Simulation summary

1. BaSi4O9 in P321, N on O's site, site 6g at 0.11 0.79 0.33, in the growth that favours it most: r²SCAN with HSE06 band edges (remark: further charges may be stable) energy of formation for net charge +2 with the electron chemical potential at the VBM 0.11 eV, energy of formation for net charge +1 with the electron chemical potential at the VBM 1.27 eV, energy of formation for net charge 0 with the electron chemical potential at the VBM 2.39 eV, energy of formation for net charge -1 with the electron chemical potential at the VBM 4.93 eV
2. C17H16N2 in P-1, O on N's site, site 2i at 0.17 0.87 0.19: DD-RSH-CAM (0/+) defect level above the top of the valence band 1.76 eV, (0/+) defect level below the bottom of the conduction band 3.58 eV, (−/0) defect level above the top of the valence band 4.61 eV, (−/0) defect level below the bottom of the conduction band 0.73 eV
3. Mg₂HgTe₃ in Cc, #9, Te interstitial (Teᵢ), at the defect's most favorable μ limit: r²SCAN+rVV10 with HSE06 band edges (remark: further charges may be stable) energy of formation for net charge +4 with the electron chemical potential at the VBM 1.18 eV, energy of formation for net charge +3 with the electron chemical potential at the VBM 0.86 eV, energy of formation for net charge +2 with the electron chemical potential at the VBM 0.90 eV, energy of formation for net charge +1 with the electron chemical potential at the VBM 1.31 eV, energy of formation for net charge 0 with the electron chemical potential at the VBM 1.61 eV, energy of formation for net charge -1 with the electron chemical potential at the VBM 4.27 eV
4. Ce₂Hf₂O₅S₂ in I4/mmm, #139: r²SCAN nearest-neighbour bond length d(Hf–O) 1.94 Å, nearest-neighbour bond length d(Ce–O) 2.58 Å, nearest-neighbour bond length d(Ce–S) 2.94 Å
5. LiMo₃O₄(PO₄)₃(0 0 1) surface in P1̄, #2, terminated by O over O, from the bulk band edges: HSE06 E_vac − E_CBM 6.59 eV
6. CuNiO₂ in I4₁22, #98, ε_biax = +3% in the (100) plane: r²SCAN D(E) averaged from about 0.2 eV below to about 0.2 eV above E_F 0.636 states/eV per atom, average in-plane stress (tensile positive) 6.339 GPa
7. GeO2 in C2/c: r²SCAN Pugh's ratio B/G 1.88, longitudinal sound velocity 3.75 km s⁻¹, sound velocity v_T (shear mode) 2.09 km s⁻¹, average sound speed v_avg 2.33 km s⁻¹, Debye temperature 259 K, glass limit of κ_lat 0.62 W/(m·K); vs measured: GeO2 (amorphous): longitudinal speed of sound = 3.61 km/s (290 K), transverse speed of sound = 2.21 km/s (290 K), Debye temperature = 307 K (from elastic constants, sound velocities)
8. ordered Sr₀.₅Ca₀.₅CuGe in P3̄m1, #164: r²SCAN Cu 3d electron count per atom (filled states) 9.7, occupied Cu 3d band centre relative to E_F -2.95 eV, Ge 4s electron count per atom (filled states) 1.6, occupied Ge 4s band centre relative to E_F -8.19 eV, Ge 4p electron count per atom (filled states) 3.8, occupied Ge 4p band centre relative to E_F -1.86 eV
9. LaNb7O19 in P321, (10-10) surface: r²SCAN surface formation energy 1.00 J m⁻²
10. Ni₅Al in P6̄2m, #189: PBEsol+DMFT highest long-lived on-site d-electron moment in the paramagnetic (PM) phase 0.190 Bohr magnetons, highest instantaneous on-site magnetic moment of the d electrons 1.018 Bohr magnetons
11. Na2S in Pnma, holes: HSE06 + SOC (S²σ/τ)_max at T = 300 K 20 ×10¹⁰ W/(m K² s), (S²σ/τ)_max at T = 600 K 44 ×10¹⁰ W/(m K² s), (S²σ/τ)_max at T = 900 K 58 ×10¹⁰ W/(m K² s)
12. BaZn2GaP in I4mm: r²SCAN dip position in the reflection spectrum 720 nm, reflectance R(λ_dip) 44 %
13. Mg4TiZn5 in P4/mmm: r²SCAN compression modulus 66 GPa
14. karrooite (MgTi2O5) in Cmcm, Ti on Mg's site: r²SCAN with HSE06 band edges (remark: further charges may be stable) 300 K emission peak width (FWHM) for capture of a VBM hole by the +1 charge state 0.64 eV
15. Nb₈N in P4₂/mnm, #136: r²SCAN modulus of rigidity (G) 54.8 GPa, Young modulus 150 GPa, Poisson ratio 0.37, crystallographic density D_x 8.36 g/cm^3, bulk modulus B 195 GPa, universal anisotropy index A^U 0.20
16. LiYS₂(1 0 0) surface in I4₁/amd, #141, 10.8 Å slab: HISS computed E_g 3.52 eV
17. Tl2Sr2NpO6 in C2/m: r²SCAN shifted to the HSE06 gap long-wavelength limit of the optical refractive index n_∞ 2.05, optical dielectric constant 4.20, index of refraction at 589 nm 2.11, Δn(λ → ∞) 0.068, birefringence at 589 nm 0.077, Abbe coefficient 22
18. Y₃SnCN in P3̄m1, #164: r²SCAN computed E_g 0.00 eV
19. α-Al2O3 in R-3c: r²SCAN magnetic moment per atom 0.00 μ_B/atom
20. Nd₂NCl₃ in Pbcn, #60: r²SCAN electron m* (∥ c) 0.77 m_0, conduction-band effective mass along a 0.91 m_0, electron m* (∥ b) 1.5 m_0
21. IrCo in Pm3̄m, #221, same cell size and shape as IrAl: HSE06 compression modulus 259 GPa
22. Y₅ZnSi₂ in I4/mcm, #140: r²SCAN compression modulus 64 GPa
23. SnGe₂Se₃ in P2₁/m, #11: r²SCAN+rVV10 nearest-neighbour bond length d(Ge–Se) 2.53 Å, nearest-neighbour bond length d(Sn–Se) 2.70 Å
24. Al₂CS in P4̄m2, #115, H at an interstitial site (Hᵢ): DD-RSH-CAM (0/+) defect level above the top of the valence band 1.49 eV, (0/+) defect level below the bottom of the conduction band 0.04 eV
25. ScMgTiB₆ in P6/mmm, #191: r²SCAN compression modulus 195 GPa
26. Sr₂NiRhO₆ in Fm3̄m, #225: r²SCAN+U ΔE_hull 6 meV/atom, crystallographic density D_x 5.98 g/cm^3
27. CrRh in Pmma, #51, at 4 gigapascals: BLYP D(E) averaged from about 0.2 eV below to about 0.2 eV above E_F 1.135 states/eV per atom, Fermi-surface average of v_F 3.246 10⁵ m/s
28. K₃NpO₄(O₂)₂ in P2₁/c, #14: r²SCAN max. atomic-sphere spin moment m_s 0.33 Bohr magnetons, total energy of the lowest non-AM ordering minus that of the lowest AM ordering -0.3 meV per magnetic atom
29. PoF₄ in I4₁/amd, #141: r²SCAN shifted to the HSE06 gap long-wavelength limit of the optical refractive index n_∞ 1.79, optical dielectric constant 3.19, index of refraction at 589 nm 1.82, Δn(λ → ∞) 0.035, birefringence at 589 nm 0.038, Abbe coefficient 36
30. In2W3O12 in Pbcn, (100) surface: RPBE non-dissociative H₂ adsorption energy with the RPBE functional -0.06 eV
31. ScZrZnAl in P4mm: r²SCAN avg. Im ε_inter for λ from 800 to 2500 nm 30
32. ZrAlC₂ in P4/mmm, #123: LDA Debye characteristic temperature from elastic data 688.8 K